Simulation summary

| Compound | Symmetry | Functional | Result |
|---|---|---|---|
| YbRhIn5 intermetallic | P4/mmm | r²SCAN | mean net atomic charge of Yb from Bader analysis 1.27 e; mean net atomic charge of Rh from Bader analysis -1.00 e; mean net atomic charge of In from Bader analysis -0.05 e |
| C18H9F4N3O4 | P-1 | r²SCAN+rVV10 | mean net atomic charge of C from Bader analysis 0.38 e; mean net atomic charge of O from Bader analysis -1.18 e; mean net atomic charge of N from Bader analysis -0.14 e; mean net atomic charge of F from Bader analysis -0.67 e |
| TaPd6Pt intermetallic | I4/mmm | r²SCAN | mean net atomic charge of Ta from Bader analysis 1.75 e; mean net atomic charge of Pd from Bader analysis -0.17 e; mean net atomic charge of Pt from Bader analysis -0.71 e |
| Sc5Ga3Al intermetallic | P63/mcm | r²SCAN | mean net atomic charge of Sc from Bader analysis 1.35 e; mean net atomic charge of Ga from Bader analysis -1.98 e; mean net atomic charge of Al from Bader analysis -0.81 e |